Computed values

Calculations on CaZn2Sb2 (space group P-3m1) (-1.5% biaxial strain in the (0001) plane) with DFT (LDA) yield an electronic density of states near the Fermi level (within about 0.2 eV) of 0.021 states/eV per atom, an energy relative to the unstrained structure of 3.668 meV atom⁻¹ and a mean in-plane stress σ∥ (positive = tensile) of -1.725 GPa.
Calculations on BaMn2GeAs (space group P4/mmm) with DFT-PBE yield a formation energy from the elements of -0.5 eV per atom.
Calculations on CdSnI₄ (space group Pmma) with optB86b-vdW yield a mass density of 5.23 g cm⁻³ and an energy relative to the most stable decomposition products of 38 meV atom⁻¹.
With DFT (r2SCAN), we obtain for TiFeP (space group Pnma) (without spin polarization) a mass density of 6.18 g cm⁻³, an E_coh per atom of 5.21 eV per atom and a DOS at the Fermi level of 0.80 per eV per atom.
With Boltzmann equation in r2SCAN, we obtain for ZnF₂ (space group Pbcn) a mean κ_lat at T = 300 K obtained by solving the phonon Boltzmann equation with r2SCAN force constants of 5.16 W/(m K).
With PBEsol+DMFT at 600 K, paramagnetic, we obtain for FeGa₂ (space group I4̄2d) (double counting: following, kelvin: 600) a band gap of the paramagnetic state from DMFT of 0.0 eV, a DMFT mass enhancement of 1.7, a DMFT Sommerfeld coefficient per mole of formula units of 0.50 mJ/(mol K²), a maximum single-axis long-lived local moment of the paramagnetic phase from DMFT of 0.3 μB and a largest DMFT instantaneous local moment m_inst along the spin quantisation axis of 1.82 μB.
With DFT-PBE, we obtain for tetragonal antiperovskite Cr₃AsN a mass density of 7.11 g cm⁻³, an energy relative to the most stable decomposition products of 13 meV atom⁻¹, an E_coh per atom of 4.43 eV per atom and a DOS at the Fermi level of 0.67 per eV per atom.
With DFT (r2SCAN), we obtain for SrIrBe (space group P6₃/mmc) a cell volume per atom of 20 Å³/atom.
With a symmetry test for piezoelectricity, we obtain for KHoTi2O6 (space group C2/m) a (e31,f²/ε)_max of 0.0 GPa, a hydrostatic charge constant (dh) of 0.0 pC/N, a maximum shear piezoelectric coefficient of 0.0 pC/N and a maximum thickness-shear electromechanical coupling coefficient k² of 0.0 %.
With r2SCAN+D3(BJ), we obtain for Ca4S3O (space group Pm-3m) (remark: doubtful: it includes the strain energy of another functional's geometry) a mixing enthalpy with respect to Fm3̄m CaS and Fm3̄m CaO of 194.8 meV atom⁻¹.
Calculations on ZnPo (space group F-43m) with hybrid DFT (HSE06) yield a computed smallest direct gap of 0.54 eV.
Calculations on ZrTiTe₄ (space group P2/m) with isotropic Eliashberg theory in PBEsol yield an isotropic Migdal–Eliashberg critical temperature of 0.1 K.
Calculations on CaY₂H₄O₂ (space group I4/mmm) with hybrid DFT (HSE06) yield a computed smallest direct gap of 3.15 eV.
With DFT-PBE, we obtain for the point defect Ag_Au in C15 NaAu₂ (1/16 substitution) a substitution energy of 0.3 eV.
Calculations on a two-dimensional crystal of W₂MoS₃Se₃ (space group Cm) (1 layer thick) with PET-OMat-S+D3(BJ) (machine-learned potential) yield a cleavage energy of 0.5 J/m².
Calculations on KLiGa₂Sb₂ (space group P3m1) with r2SCAN+rVV10, averaged at 300 K yield an average effective mass of holes of 0.31 m_e.
With DFT-PBE, we obtain for HfTiC₂(112̄0) (space group R3̄m) (9.6 Å thick) an average nearest-neighbor distance of 2.125 angstrom, a film thickness measured between the outermost atomic centers of 7.852 angstrom and a shortest interatomic distance of 2.040 angstrom.
With r2SCAN+rVV10, we obtain for BaRuO2N (space group Cmcm) a mass density of 6.58 g cm⁻³, an energy relative to the most stable decomposition products of 306 meV atom⁻¹, an E_coh per atom of 5.24 eV per atom and a DOS at the Fermi level of 0.44 per eV per atom.
With DFT (LDA), we obtain for CsRb₃F₄ (space group Pm3̄m) a VRH shear modulus G of 15.03 GPa, an E_Hill of 39.66 GPa, a frequency of the highest optical mode at Γ in the computed cell of 212.8 cm^-1, a mixing enthalpy with respect to Fm3̄m CsF and Fm3̄m RbF of 14.32 meV atom⁻¹, a Poisson's ratio from the Hill-averaged bulk and shear moduli of 0.320 and a speed of sound (longitudinal, polycrystalline) of 3.557 km s⁻¹.
With DFT (LDA), we obtain for a sheet of PbBr2 (space group P63mc) (1 layer) a cleavage energy of 0.1 J/m².
With DFT (r2SCAN), we obtain for NiAs-type CuSn a computed bandgap of 0.0 eV.
Calculations on LiCdWF₈ (space group I4̄) with r2SCAN+U yield a mass density of 5.76 g cm⁻³.
With DFT-PBEsol, we obtain for NaInSe2 (space group R-3m) a VRH shear modulus G of 25.11 GPa, an E_Hill of 62.81 GPa, a C11 of 88.14 GPa, a C12 of 29.80 GPa and a C13 of 22.22 GPa.
Calculations on CsCl-type MgHg (wavelength: 633, thickness: 10) with DFT-PBE yield a smallest principal plasma frequency ħω_p of 9.85 eV, a R(633 nm) of 86 %, a plasmonic quality factor −ε1/ε2 at 633 nm of 2.71, a lightness L* of 89, a red–green coordinate a* of 10 and a b* of 2.
Calculations on Na4NiOF4 (space group R3m) with r2SCAN+U yield a saturation magnetisation μ_0M_s of 0.00 T and an energy advantage of parallel spin alignment over the best alternative arrangement of -18 meV per magnetic atom.
With a calculation of masses (PBEsol's bands fitted to HSE06's, without spin-orbit coupling), we obtain for Mg2NiH4 (space group I41/a) (carriers: electrons) a me* (HSE06, lightest direction) of 0.50 m_e, a HSE06 conduction-band effective mass in the heavy-mass direction of 1.07 m_e, a m*_DOS,e (HSE06) of 1.56 m_e, an assured m*_DOS,e (HSE06) of 1.56 m_e, an electron Fermi-surface complexity factor calculated with the HSE06 hybrid functional of 4.1 and an assured n-type complexity factor calculated with the HSE06 hybrid functional of 4.1.
With G0W0 with the Wannier-Mott model (from r2SCAN), we obtain for LaNb3O6 (space group R32) (remark: estimated for the indirect exciton, with the direct one at 2.29 eV, and with the binding by the Wannier-Mott model) a computed Eg^opt (G0W0+BSE) of 1.68 eV.
With PET-OMAD-S (machine-learned potential), we obtain for A15 Mo₃Ga a VRH shear modulus G of 122.3 GPa, an E_Hill of 311.8 GPa, a C11 of 444.1 GPa, a C12 of 124.2 GPa, a C44 of 102.1 GPa and a Poisson's ratio from the Hill-averaged bulk and shear moduli of 0.275.
With DFT-PBE, we obtain for MnRu4Si3 (space group Im-3m) a maximum local magnetic moment of 2.84 μB, a saturation magnetisation μ_0M_s of 0.34 T, a Fermi-level spin polarization magnitude of 100 % and an energy advantage of parallel spin alignment over the best alternative arrangement of 34 meV per magnetic atom.
Calculations on the (100) surface of Rh3InC (space group Pm-3m) with the study of a molecule's splitting in DFT (r2SCAN, on a path from the gas that only a learned potential relaxed) (remark: on the RhIn side of (100)) yield a dissociative adsorption barrier of gas-phase H₂ (r2SCAN) of 0.00 eV.
With the Bethe-Salpeter equation (on r2SCAN's bands), we obtain for KCaH3 (space group Pm-3m) a S1 exciton binding energy (BSE) of 0.984 eV, an E(first bright exciton) − E(S1) of 114 meV, a first bright exciton's total oscillator strength of 9.08 per nm³ and an energy of the lowest singlet exciton relative to the lowest triplet of 391.1 meV.
Calculations on AcPdGe₂ (space group Immm) with DFT (r2SCAN) yield a formation energy from the elements of -0.8 eV per atom.